BaSr$_{3}$Sb$_{2}$O in I4mm, #107, 600 K by r2SCAN+rVV10 → v$_{median}$ of heat carriers along the axis of largest κ 1.7 km s⁻¹, median relaxation time of heat-carrying phonons along the highest-κ direction 4.7 ps